Computed values

crystal, symmetry, case, method, volume per atom [Å³/atom]
Al2Mn5K3Ge2O18, P1, -, r²SCAN+rVV10, 13.4
Al2WTi2, C2/m, "(001) biaxial strain, ε = -2.4%", PBEsol, 15.2
TaBi2LaO7, Imma, -, r2SCAN, 15.0
Al3CuLa4O12, Im-3m, -, r2SCAN, 11.0